Simulation summary

r²SCAN+rVV10 run on AlTi₄Ge₂AsO₁₆ (Pmma, No. 51) finished: ρ = 4.92 g/cm^3, E_hull (compound itself excluded from the hull) = 32 meV atom⁻¹, cohesive energy (E_coh) = 6.03 eV atom⁻¹
DFT-PBEsol run on In₂GaBi₃ (Cm, No. 8) finished: ρ = 9.198 g/cm^3, avg. NN distance rNN = 2.991 Å, unit-cell edge length a = 6.490 Å, b-axis length = 6.009 Å, c-axis length = 8.769 Å, conventional unit cell angle β = 102.0 degrees